tetragonal Mo2 V1 (I4/mmm, tetragonal), (001) surface plane, 18.4 Å thick by HSE06 (remark: doubtful: it includes the strain energy of another functional's geometry) => surface formation energy 4.07 J/m^2
monoclinic Cs3 P2 S8 Sm1 (P2₁/c, monoclinic) by HSE06 (remark: 4f levels left out) => calculated minimum direct energy gap 3.24 eV